Computed values

Within SevenNet-0 (machine-learned potential), ZnIr3 (Pmmm, #47) is found to have a unit cell volume (Z = 1) of 57.88 Å³ and a volume per atom of 14.47 Å³.
Na3ClBr2 (P-3m1, #164) was studied in DFT (PBEsol), where its unit cell volume equals 147.5 Å³ and its number of formula units Z equals 1.
TaK2Br6 (Fm-3m, #225) was studied in PET-MAD-S 1.6 (machine-learned potential), where its unit cell volume (Z = 4) equals 1143 Å³ and its volume per atom equals 31.74 Å³.
WIrO5 (Amm2, #38) was studied in hybrid DFT (HSE06), where its unit cell volume (14 atoms) equals 179.9 Å³.
Within r2SCANh, Zn3V2O8 (Cmce) is found to have a unit cell volume of 572.5 Å³ and a number of formula units Z of 4.
Within DFT (r2SCAN), Sn4CuS8 (F-43m, #216) is found to have a unit cell volume (52 atoms) of 1157 Å³ and a volume per atom of 22.25 Å³.
Within r2SCAN+SOC, HfZr3Ga4 (Cm) is found to have a unit cell volume of 304.4 Å³ and a number of formula units Z of 2.
GaLu3C (Pm-3m, #221) was studied in DFT (r2SCAN), where its unit cell volume equals 103.0 Å³, its number of atoms in the cell equals 5 and its volume per atom equals 20.60 Å³.